BiSb3 (R-3m) / DFT-HSE06 (remark: without LO-TO splitting) / highest phonon wavenumber at q = 0 (without LO–TO splitting) 159 cm⁻¹
Rh5SnP (P4/mmm), 119Sn Mössbauer spectrum / DFT-r2SCAN / isomeric shift of Sn referred to CaSnO$_{3}$ or SnO$_{2}$ 1.24 mm/s / quadrupole splitting ΔE$_{Q}$ of Sn 0.11 mm/s / main component V$_{zz}$ of the EFG tensor at Sn -1.32 ×10²¹ V/m² / electric field gradient asymmetry η at the tin nucleus 0.00
ScNiIrSi2 (I-4m2) / DFT-r2SCAN / ΔH$_{f}$ -0.91 eV/atom
Zr$_{2}$Pd$_{4}$Au$_{3}$ (C2/m) / DFT-r2SCAN / imaginary part of the dielectric constant due to interband transitions at 3 eV 18 / imaginary part of the dielectric constant due to interband transitions at 5 eV 8.9